Simulation summary

compound & space group & case & theory & remark & result \\
\hline
epitaxial SrF₂/Si(111) & - & - & r2SCAN+rVV10 & an idealized interface; not checked against measurements & high-frequency (clamped-ion) inverse interface capacitance 3.0 m²/F; excess equivalent oxide thickness Δteq at fixed ionic positions 1.0 Å \\
LaMg2Ni & Cmcm & - & DFT-r2SCAN & - & phonon cutoff energy 33 meV \\
ordered LiCaBr₀.₅Cl₂.₅ & P1 & - & DFT-PBEsol & - & static relative permittivity 8.7 \\
ZrSnSe4 & Imm2 & sheet, 1 layer & HSE06+BSE & - & Eb (lowest direct exciton) 0.516 eV \\
GeS(001)/InSe(0001) [P-6m2] & - & - & r2SCAN+rVV10 & - & work of interfacial separation 0.193 J m⁻²; minimum atom–atom distance between film and substrate 3.33 Å; interface dipole Δ 0.0535 eV \\
AgPdCl₆ & C2/c & - & r2SCAN+rVV10 & - & average on-site plus induced spin moment μs per Ag 1 μB \\
Ca₂BiF & P2₁/c & C replacing Bi & r2SCAN+rVV10 with HSE06 band edges & further charges may be stable & ZPL of the conduction-band-to-defect transition (initial charge state 0) 1.09 eV; relaxation energy E_rel (electron capture, initial charge 0) 0.38 eV; average phonon energy for electron capture in charge state 0 29 meV; lower bound on the Huang–Rhys factor S for electron capture in charge state 0 13.1; classical energy barrier to non-radiative electron capture by the defect in charge state 0 0.33 eV; PL peak position for radiative electron capture by the 0 charge state 0.71 eV \\
CrB₃ & R-3m & - & DFT-r2SCAN & - & stiffness matrix element C11 607 GPa; stiffness matrix element C12 112 GPa; stiffness matrix element C13 78.8 GPa; stiffness matrix element C33 225 GPa; stiffness matrix element C44 219 GPa; stiffness matrix element C14 16.1 GPa \\
BiIn2SbTe6 & - & neutral Te vacancy (site 5 of 6) in a sheet, 20-atom cell & DFT-r2SCAN & - & distance between the outermost atomic planes 7.649 Å; average outward movement of the atoms coordinating the defect site -0.033 Å; max. displacement of host atoms 0.460 Å \\
interface of BaSn₀.₇₅Hf₀.₂₅O₃ with LaLuO₃ grown on LaLuO₃(001) & - & - & a dielectric-dependent hybrid + spin-orbit coupling & - & ΔEv (BaSn0.75Hf0.25O3 relative to LaLuO3) -0.844 eV; calculated energy gap of BaSn0.75Hf0.25O3 4.354 eV; calculated energy gap of LaLuO₃ 6.562 eV \\
Co₂CrGaO₆ & R3 & -0.8% biaxial strain in the (0001) plane & DFT-PBEsol & - & magnetic moment 0.30 μ_B/atom \\
perovskite lutetium nickelate & Pnma & - & r2SCAN+U & - & calculated density 9.09 g/cm^3; energy above the convex hull of competing phases -2 meV atom⁻¹; D(EF) 0.13 per eV per atom \\
Ag₂CuHF₆ & Pmn2₁ & - & r2SCAN+U & - & magnetic moment 0.00 μ_B/atom \\
NiAs-type nickel bismuthide & P6₃/mmc & - & DFT-r2SCAN & - & mean phonon frequency ⟨ω⟩ for Ni atoms 147 1/cm; mean phonon frequency ⟨ω⟩ for Bi atoms 88 1/cm \\
Pb2CdS2Se & P-3m1 & - & HSE12s & - & calculated band gap 1.14 eV \\
magnesium thioaluminate & Pnma & at 600 K & DFT-r2SCAN & - & frequency at 50% cumulative lattice thermal conductivity for 100 nm grains 84 1/cm; frequency at 90% cumulative lattice thermal conductivity for 100 nm grains 226 1/cm \\
WSi3C4 & Amm2 & - & DFT-HSE06 & - & lowest zone-center optical phonon frequency (negative if imaginary) 147.9 1/cm \\
Ca₂LaAuF₈ & I4/mmm & (112) face & DFT-r2SCAN & - & surface ionization potential 5.70 eV \\
Ni₄Ir₃ & I4/mmm & (001) face, top layer Ni, then Ir and Ir & DFT-r2SCAN & - & E_vac − EF 4.56 eV \\
interface of Ga₀.₆₈₇₅Al₀.₃₁₂₅As with Al₀.₁₂₅Ga₀.₈₇₅As₀.₈₁₂₅P₀.₁₈₇₅ grown on GaAs(001) & - & - & HSE06 + spin-orbit coupling & - & ΔEc (Al0.125Ga0.875As0.8125P0.1875 relative to Ga0.6875Al0.3125As) -0.0781 eV; ΔEv (Ga0.6875Al0.3125As relative to Al0.125Ga0.875As0.8125P0.1875) -0.0438 eV; calculated energy gap of Ga0.6875Al0.3125As 1.72 eV; calculated energy gap of Al₀.₁₂₅Ga₀.₈₇₅As₀.₈₁₂₅P₀.₁₈₇₅ 1.60 eV \\
dipotassium hexafluorotitanate & P-3m1 & - & r2SCAN+U+rVV10 & - & G-modulus 20 GPa; elastic modulus 52 GPa \\
lanthanum monotelluride & P6₃/mmc & - & r2SCAN+rVV10 & - & optical reflectivity R at 450 nm 27 %; optical reflectivity R at 550 nm 19 %; optical reflectivity R at 633 nm 23 %; optical reflectivity R at 650 nm 26 % \\
W2SeTe3 & P2/m & - & rVV10 & without LO-TO splitting & highest phonon wavenumber at q = 0 (without LO–TO splitting) 250 1/cm \\
Li₂PbGeSe₄ & Cm & - & r2SCAN shifted to the HSE06 gap & - & refractive index in the long-wavelength limit 2.70; high-frequency dielectric constant ε∞ 7.30; optical constant n at 589 nm 3.02; long-wavelength birefringence 0.085; optical birefringence at 589 nm 0.157; E_onset (direct absorption, α = 1/μm) 2.70 eV \\